We ran HSE06 on NiGe(010)/Ge(001) interface with S substituted for Ge (areal density 1.55 × 10¹⁴ cm⁻²) (remark: an idealized interface; the same calculation in r2SCAN failed its lab check) and found that its electron barrier is 0.64 eV and its hole barrier is 0.11 eV.
When Cs₂SrCrI₆ [C2/m, #12] is calculated with r2SCAN+U+rVV10, the effective density of valence states at 300 K is 1e+20 per cm³, the distance to the next valence band of its spin is 0.81 eV and the distance to the valence top of the other spin is 0.93 eV.
When Zn₅S₃Te₂ [C2, #5] (-1.5% strain applied along the [010] axis) is calculated with r2SCAN, the lowest optical phonon at the zone centre (negative if imaginary) is 76.18 cm⁻¹.
We ran r2SCAN with HSE06 band edges on a TiAl contact to AlGaAs₂(001) (remark: this method failed a lab check: a barrier's change between two contacts on one III–V crystal; this method failed a lab check: a barrier's change between two nitrides or other such compounds on Si or Ge) and found that its electron barrier is 0.61 eV and its hole barrier is 1.13 eV.
When ThV₂O₆ [C2/m, #12] is calculated with r2SCAN+U, the Curie temperature is 38 K, the mean field temperature is 78 K, the Curie Weiss temperature is 78 K, the magnon bandwidth is 76 meV, the spin wave stiffness is 45 meV Å² and the exchange stiffness is 0.33 pJ/m.
We ran r2SCAN on imiterite (Ag2HgS2) [P21/c] and found that its elastic constant (C44) is 17.2 GPa, its elastic constant (C55) is 11.1 GPa, its elastic constant (C66) is 20.0 GPa, its elastic constant (C15) is 5.6 GPa, its elastic constant (C25) is -0.9 GPa and its elastic constant (C35) is 10.4 GPa.
When Sr2Cu5Al5 [Amm2] is calculated with r2SCAN, the shear modulus is 43.0 GPa, the Young's modulus is 108 GPa, the Poisson ratio is 0.26, the density is 4.76 g/cm³, the hydrostatic bulk modulus is 74.8 GPa and the universal anisotropy index is 0.39.
When IrP2O5 [Cm] is calculated with r2SCAN+rVV10, the energy of formation is -1.80 eV per atom.
We ran HSE06 on C2H18MgN2O12S2 [P-1] and found that its theoretical band gap is 7.54 eV.
When columbite CaNb₂O₆ is calculated with r2SCAN, the energy of formation is -3.13 eV per atom. Experiment gives CaNb2O6 (Pbcn) a formation enthalpy of -2675.2 kJ/mol, or -3.0807 eV/atom (298 K).
When Sr₂CoPdO₆ [P1̄, #2] is calculated with r2SCAN+U, the energy above hull is 25 meV/atom and the density is 5.87 g/cm³.
We ran r2SCAN on Ag₂(PF₆)F₂ [P3̄m1, #164] and found that its largest spin moment within a sphere is 0.29 μB.
We ran r2SCAN on Mo₃Cr₂MnB₄ [Amm2, #38] and found that its electrons per atom (filled shells, Mo 4d) is 5.1, its band centre from the Fermi level (filled shells, Mo 4d) is -3.79 eV, its electrons per atom (filled shells, Cr 3d) is 5.1, its band centre from the Fermi level (filled shells, Cr 3d) is -2.39 eV, its electrons per atom (filled shells, Mn 3d) is 5.7 and its band centre from the Fermi level (filled shells, Mn 3d) is -2.94 eV.
We ran HSE06 on Ba₄MgZn [P4/mmm, #123] and found that its bulk modulus is 13 GPa.
We ran r2SCAN+rVV10 on amorphous Se-Sb (39 at.% Sb, balance Se) (remark: a learned potential made the glass) and found that its density is 5.224 g/cm³, its Young's modulus is 18.993 GPa, its mean bond length is 2.648 Å and its formation energy is -0.184 eV/atom.
We ran r2SCAN on olivine Tm₂ZnS₄ and found that its distance to the next valence band is 0.00 eV.